Computed values

We ran HSE06 on tetragonal lithium calcium ruthenium oxide (LiCa2RuO6) (I4/m) (remark: doubtful: the cells may differ in a second way, such as a distortion that only some of them made, so their differences needn't come from the stated change) and found that its cell volume V (Z = 2) is 220.1 Å³ and its volume per atom is 11.01 Å³.

When monoclinic HfTiS3Se (Cm) is calculated with r2SCAN+D3(BJ), the cell volume V is 256.2 Å³, the number of atoms in the cell is 12 and the volume per atom is 21.35 Å³.

When hexagonal hafnium zirconium niobium nitride (Hf3ZrNb2N6) (P-6m2) is calculated with MS-PBEl, the cell volume V (12 atoms) is 135.4 Å³ and the volume per atom is 11.29 Å³.

We ran rev-vdW-DF2 on tetragonal tin cadmium sulfide (SnCd3S4) (P4/mmm) and found that its cell volume V is 171.0 Å³ and its number of atoms in the cell is 8.

We ran LDA on rhombohedral Al3Ga2P3As2 (R3m) and found that its cell volume V (hexagonal axes) is 624.6 Å³ and its number of atoms in the cell is 30.

We ran PET-OMAD-S (machine-learned potential) on cubic Na (Pm-3n) and found that its cell volume V is 292.5 Å³ and its number of atoms in the cell is 8.

When rhombohedral cadmium platinum oxide (Cd2Pt3O8) (R-3m) is calculated with r2SCAN, the cell volume V (hexagonal axes, 39 atoms) is 503.1 Å³.

When MgY2O4 (Imma) is calculated with BEEF-vdW, the cell volume V (Z = 4) is 402.5 Å³ and the volume per atom is 14.38 Å³.

We ran r2SCAN on tetragonal V-Os compound VOs8 (I4/mmm) and found that its cell volume V (18 atoms) is 252.2 Å³.

We ran GFN1-xTB (tight binding) on Al4BP5 (I-4m2) and found that its cell volume V (20 atoms) is 390.1 Å³.

When Cu2Pd4AuSn (Amm2) is calculated with HSE06, the cell volume V (Z = 2) is 243.1 Å³.

When KAgCl2 (R-3m) is calculated with r2SCAN, the cell volume V (hexagonal axes, Z = 3) is 305.4 Å³.

We ran r2SCAN on orthorhombic Y2GeAs (Cmcm) and found that its cell volume V is 382.2 Å³ and its number of formula units Z is 4.

When tetragonal Zn2GeO4 (I-42d) is calculated with r2SCAN, the cell volume V (28 atoms) is 337.1 Å³ and the volume per atom is 12.04 Å³.

When orthorhombic GeI3Br (Pmn21) is calculated with r2SCAN+rVV10, the cell volume V (Z = 2) is 413.6 Å³ and the volume per atom is 41.36 Å³.

When cubic magnesium nickel boride (Mg2Ni20B7) (Fm-3m) is calculated with PBEsol, the cell volume V is 1111 Å³ and the number of formula units Z is 4.

We ran PET-OMAD-S (machine-learned potential) on monoclinic Ge5Si3 (Cm) and found that its cell volume V (32 atoms) is 691.5 Å³.

We ran r2SCAN on orthorhombic Sm-Pt-Al compound SmPtAl (Pnma) and found that its cell volume V is 244.1 Å³, its number of atoms in the cell is 12 and its volume per atom is 20.34 Å³.

When MAX-phase V2GaC is calculated with r2SCAN, the cell volume V is 94.24 Å³ and the number of formula units Z is 2.

When Hf3BC2 (Cmcm) is calculated with revTPSS, the cell volume V is 303.1 Å³ and the number of formula units Z is 4.

When bcc Au is calculated with r2SCAN, the cell volume V (2 atoms) is 35.87 Å³ and the volume per atom is 17.93 Å³.

When monoclinic Ga4B2N4AsP (Cm) is calculated with PET-OMat-S (machine-learned potential), the cell volume V (24 atoms) is 292.3 Å³ and the volume per atom is 12.18 Å³.

When TbCrO3 (Pnma) is calculated with PBE+U, the cell volume V is 229.0 Å³ and the number of atoms in the cell is 20.

We ran r2SCAN+rVV10 on tetragonal yttrium cobalt silicide (YCo2Si2) (I4/mmm) and found that its cell volume V is 143.3 Å³ and its number of formula units Z is 2.